| Crystal | Symmetry | Functional | Result |
|---|---|---|---|
| Pb5PdCs2 | Cmcm, orthorhombic | r2SCAN+rVV10 | unit cell volume 1324 Å³; number of atoms in the cell 32; volume per atom 41.36 Å³ |
| ordered Sn0.5Si0.5O2 | P321, trigonal | DFT-r2SCAN | unit cell volume 232.7 Å³; number of atoms in the cell 12 |
| Ga4N3P | P3m1, trigonal | r2SCAN+SOC | cell volume 106.6 Å³; number of formula units Z 1 |
| PtMoTi2 | P4/mmm, tetragonal | DFT-HSE06 | volume of the unit cell (4 atoms) 61.94 Å³ |
| AlYSc2N4 | P3m1, trigonal | DFT-PBEsol | conventional cell volume (Z = 1) 109.0 Å³ |
| Cu2CaO4 | P4_2/mmc, tetragonal | DFT-r2SCAN | unit cell volume 178.4 Å³; number of atoms in the cell 14 |
| NaNCO | R3m, rhombohedral | revPBE | unit cell volume (hexagonal axes) 193.1 Å³; number of atoms in the cell 12 |
| Mn2SnSe4 | I-42m | DFT-PBEsol | unit cell volume 350.8 Å³; number of atoms in the cell 14 |
| HP1-SiS2 | P21/c | MACE-MPA-0+D3(BJ) (machine-learned potential) | unit cell volume 278.4 Å³; number of atoms in the cell 12 |
| Si39C41 | I-4, tetragonal | DFT-r2SCAN | unit cell volume 1634 Å³; number of formula units Z 2 |
| Co2LaAs2 | I4/mmm, tetragonal | DFT-r2SCAN | conventional cell volume (Z = 2) 172.6 Å³ |
| RhCoNb6 | Pm-3, cubic | MACE-MPA-0 (machine-learned potential) | unit cell volume (Z = 1) 134.2 Å³ |
| Ba4Sr | I4/m | DFT-PBEsol | cell volume 567.8 Å³; number of atoms in the cell 10 |
| MnNF | Pmn21 | DFT-r2SCAN | unit cell volume 59.83 Å³; number of formula units Z 2 |
| Bi2CoSc4Zr2 | Amm2, orthorhombic | r2SCAN+rVV10 | unit cell volume (Z = 2) 395.4 Å³ |
| CsO | P6_3/mmc, hexagonal | PET-OMAD-S (machine-learned potential) | volume of the unit cell 193.3 Å³; number of atoms in the cell 8 |
| PtZrSi2 | R-3m, rhombohedral | DFT-PBEsol | unit cell volume (hexagonal axes, 12 atoms) 193.0 Å³ |
| ZnSrSi | P6_3/mmc, hexagonal | BEEF-vdW | unit cell volume (Z = 2) 146.3 Å³ |
| CdHg4S5 | Cm | DFT-r2SCAN | unit cell volume 518.1 Å³; number of formula units Z 2 |
| AlInAuAgTe4 | C2, monoclinic | r2SCAN+D3(BJ) | conventional cell volume (Z = 2) 502.8 Å³; volume per atom 31.43 Å³ |
| MoTiB | Cmcm, orthorhombic | DFT-r2SCAN | unit-cell volume (12 atoms) 145.8 Å³ |
| BaSrBiAsO6 | R3 | DFT-PBEsol | cell volume V (hexagonal axes) 419.4 Å³; number of formula units Z 3; volume per atom 13.98 Å³ |
| monoclinic Ga2S3 | Cc, monoclinic | PBE+D3 | volume of the unit cell (Z = 4) 435.1 Å³ |
| Ga2LaCaSi2 | P-3m1, trigonal | PET-OMAD-S (machine-learned potential) | unit cell volume 129.1 Å³; number of atoms in the cell 6; volume per atom 21.51 Å³ |
| Zn8Pt3Ta19 | Cm, monoclinic | DFT-r2SCAN | unit cell volume 985.8 Å³; number of atoms in the cell 60 |
| Mg4In5 | I4/mmm | DFT-r2SCAN | unit cell volume 420.8 Å³; number of atoms in the cell 18 |
| SnFe2PbO6 | R3, rhombohedral | DFT-PBE | volume of the unit cell (hexagonal axes, Z = 3) 371.8 Å³ |
| Ti3Nb3Al2C4 | P-3m1 | PW91 | cell volume (Z = 1) 157.8 Å³; volume per atom 13.15 Å³ |
| Ti3Ag2N2 | R-3m | DFT-r2SCAN | unit cell volume (hexagonal axes, Z = 3) 273.2 Å³ |
| CsTlIBr2 | P4/mmm | DFT-PBE | volume of the conventional unit cell (5 atoms) 217.0 Å³ |
| Ba2Cu4SnSb3 | P-4m2 | DFT-r2SCAN | cell volume V (10 atoms) 235.4 Å³ |
| BiSb3S2Se2Te2 | Cm, monoclinic | rev-vdW-DF2 | cell volume V (20 atoms) 571.3 Å³; volume per atom 28.57 Å³ |